Calculated properties

At the r²SCAN level, Ru2PdGa3 (space group P4/mmm) shows an energy above the convex hull of 35 meV per atom, an energy of cohesion of 4.66 eV/atom, an electronic DOS g(EF) of 0.35 per eV per atom, a band-structure Sommerfeld coefficient γ_band of 4.98 mJ/(mol K²) and a crystallographic density Dx of 10.39 g/cm3. At the r²SCAN level, Ti4BN3 (space group Pm-3m) shows a lowest zone-center optical phonon frequency (negative if imaginary) of 265.9 cm⁻¹, a mean linear expansion coefficient α at room temperature of 6.798 ppm/°C, a Grüneisen constant γ at room temperature of 1.780, a heat capacity Cp at room temperature of 146.24 J/(mol K) and an entropy S at T = 298.15 K of 111.92 J/(mol K). According to r²SCAN, Li2TaO3 (space group Immm) has a heat capacity Cv at 50 K of 12.0 J/(mol K), a heat capacity Cv at 100 K of 36.6 J/(mol K), a heat capacity Cv at 200 K of 86.4 J/(mol K), a heat capacity Cv at 298 K of 113.4 J/(mol K), a heat capacity Cv at 600 K of 138.6 J/(mol K) and a heat capacity Cv at 1000 K of 145.8 J/(mol K). According to PBEsol+DMFT, Zr2Rh2Ag (100) (space group P4/mbm) (3.7 Å thick layer) has a γel of 8.630 mJ/(mol K²).